Simulation summary

Task: estimate the r2SCAN with spin–orbit coupling result for In2AlAs3 [I-4m2] (remark: The undoped crystal's own electrons and holes change the coefficient by 10 μV/K or more up to 10¹⁸ per cm³ at 900 K, and the second set's often at heavier doping and lower temperature too. Those values hang on the gap, and on giving electrons and holes the same relaxation time. r2SCAN usually makes a gap too narrow. HSE06 gives these bands a gap of 1.03 eV).
Answer: intrinsic electrical conductivity in the a direction divided by the relaxation time at 600 K 0.0018 ×10¹⁸ per Ω m s, intrinsic electrical conductivity in the a direction divided by the relaxation time at 900 K 0.042 ×10¹⁸ per Ω m s, intrinsic electrical conductivity in the c direction divided by the relaxation time at 600 K 0.0013 ×10¹⁸ per Ω m s and intrinsic electrical conductivity in the c direction divided by the relaxation time at 900 K 0.031 ×10¹⁸ per Ω m s

Q: What does PBEsol+D3(BJ) give for AgAl3As2Te2 [P-4m2]?
A: The c33 is 90.65 GPa, the c44 is 26.22 GPa, the ν_VRH is 0.340, the longitudinal sound velocity vl (polycrystalline) is 4.461 km s⁻¹, the transverse elastic wave velocity in the polycrystal is 2.195 km s⁻¹ and the θD^el is 249.4 K.